First-principles data

r²SCAN gives ordered FeSe1.5S0.5 (Pm, no. 6) (at 300 K) a κph of 22 W m-1 K-1, a kL (no isotope scattering) of 25 W m-1 K-1, a phonon thermal conductivity for a grain size of 100 nm of 14 W m-1 K-1, a lattice thermal diffusivity αL of 9.6 mm²/s, a constant-volume heat capacity of 2.34 MJ/(m³ K) and an anharmonic phonon linewidth as a percentage of phonon frequency (weighted by heat capacity) of 0.26.